Calculated properties

GaO in P4_12_12, holes | r2SCAN + SOC (remark: The holes are so heavy that they may hop rather than move in bands, which the calculation assumes) | largest ratio of power factor to scattering time at 300 K 18 ×10¹⁰ W/(m K² s) | largest ratio of power factor to scattering time at 600 K 25 ×10¹⁰ W/(m K² s) | largest ratio of power factor to scattering time at 900 K 25 ×10¹⁰ W/(m K² s)